DFT results

- CoSbSe (P2_13), carriers: both: HSE06 minimum eigenvalue of the electron effective mass tensor at the HSE06 level 1.83 m_e, largest principal electron effective mass (HSE06) 1.83 m_e, assured HSE06 electron DOS effective mass 3.03 m_e, n-type Fermi surface complexity factor Nv*K* from HSE06 2.1, assured HSE06 conduction-band complexity factor 2.1, min[E_CB2(k) − E_CB1(k)] for k near the CBM (HSE06) 0.00 eV